Calculated properties

| formula | space group | functional | conventional cell volume [Å³] | number of formula units Z | volume per atom [Å³] |
|---|---|---|---|---|---|
| Ni<sub>3</sub>InGa<sub>3</sub> | No. 164 | DFT-r2SCAN | 203.3 | 2 | 14.52 |
| Zn<sub>2</sub>HgTe<sub>3</sub> | No. 24 | r²SCAN+SOC | 663.9 | 4 | 27.66 |